| compound | space group | system | functional | calculated VBM–CBM gap [eV] | measured |
|---|---|---|---|---|---|
| Li4Sr3Si2N6 | C2/m | - | DFT (r2SCAN) | 2.54 | - |
| potassium chromium uranium telluride (K2Cr2UTe6) | #12 | - | hybrid DFT (HSE06) | 0.84 | - |
| hafnium aluminum nitride (Hf6AlN) | #148 | (11-20) surface plane, 4.1 Å film | DFT (PBEsol) | 0.00 | - |
| alpha-cadmium phosphide | - | on the r2SCAN structure | DD-r2SCANH with spin-orbit coupling | 0.70 | band gap = 0.55 eV (tetragonal) |